Calculated properties

r²SCAN+rVV10 predicts that melt-quenched amorphous Al₀.₇₅Si₀.₁₆Y₀.₀₉O₀.₈₁N₀.₅₂ (remark: a learned potential made the glass; this method failed its lab check; its conductivities tend to be low) has an Allen–Feldman thermal conductivity κ_AF at 300 K of 1.28 W m-1 K-1 and an α(300 K) of 0.556 mm²/s.

r²SCAN gives SiSeS in Ima2 a powder SHG coefficient of 0.69 pm/V, a maximum second-order NLO coefficient d for co-polarized fundamental and SH waves of 1.12 pm/V and a Miller coefficient of 0.019 pm/V.

r²SCAN predicts that HgZnS₄C₄N₄ in I-4 has a N-site V_zz of -2.74 ×10²¹ V/m², a quadrupole asymmetry parameter for nitrogen of 0.71, an absolute value of the nuclear quadrupole coupling constant of nitrogen of 1.36 MHz, a highest nuclear quadrupole resonance frequency of nitrogen of 1.26 MHz, a S-site V_zz of 19.7 ×10²¹ V/m² and a quadrupole asymmetry parameter for sulfur of 0.74.

HSE06 gives RhCsTe₂ in R-3m (remark: without LO-TO splitting) a highest-frequency Γ mode without LO–TO splitting of 205 cm-1.

AM05 gives Ga5N2PAs2 in Imm2 a density of states N(E) averaged over approximately E_F ± 0.2 eV of 0.015 states/eV per atom.

r²SCAN+rVV10 predicts that Ca₃AsI₃ in I4₁32 has an elastic shear modulus of 18 GPa and a modulus of elasticity of 44 GPa.

r²SCAN gives ScTi2GaC in P4/mmm an ε″ (interband, 0.5 eV) of 4.5, an ε″ (interband, 0.75 eV) of 8.0, an ε″ (interband, 1 eV) of 10, an ε″ (interband, 1.25 eV) of 12, an ε″ (interband, 1.5 eV) of 13 and an ε″ (interband, 2 eV) of 22.

r²SCAN+rVV10 predicts that SrN₂H₆Cl₂ in C2/m has an electron band mass of 0.48 m0.

r²SCAN predicts that AlGa₂In₃Sb₆ in Pmm2 has a lowest ω_opt(Γ) (< 0 if imaginary) of 34.05 cm-1, an average κ_L at 300 K of 11.45 W m-1 K-1 and a directionally averaged lattice thermal conductivity at 300 K without isotope scattering of 11.54 W m-1 K-1.

r²SCAN predicts that AlTa₃N in Cmcm has a DOS at the Fermi level of 0.42 per eV per atom.

r²SCAN with HSE06 band edges predicts that interstitial H in AlInAg₂O₄ in P-3m1 (in equilibrium with the competing phases the host would decompose into) has a formation energy (charge +1, Fermi level at VBM) of 0.30 eV, a formation energy (charge 0, Fermi level at VBM) of 2.29 eV and a formation energy (charge -1, Fermi level at VBM) of 4.84 eV.

r²SCAN predicts that the (10-11) surface of MoAl5 in P321 (ending in 3 Al (out of 7 Al) over 2 Al) has a workfunction of 4.1 eV.

r²SCAN predicts that ScSrPO in Pmc2₁ (remark: elastically unstable) has a density of 3.14 g/cm³.

r²SCAN+rVV10 and r²SCAN gives InGa2As3 in Cc a stiffness matrix element C11 of 130 GPa, a stiffness matrix element C12 of 43.7 GPa, a stiffness matrix element C13 of 34.4 GPa, a stiffness matrix element C22 of 131 GPa, a stiffness matrix element C23 of 34.8 GPa and a stiffness matrix element C33 of 137 GPa.

r²SCAN+rVV10 gives Ni₃GeS in Pnma an atomic volume of 13 A^3/atom.

r²SCAN gives In₃Zn₂Ba₃ in Cmcm (remark: metallic, and in good metals electrons carry most of the heat) a bulk modulus divided by modulus of rigidity of 1.87, a v_l of 3.01 km/s, a shear sound velocity of 1.68 km/s, an average elastic wave velocity v_m of 1.87 km/s, a Debye temp. of 174 K and a minimum lattice thermal conductivity of 0.35 W m-1 K-1.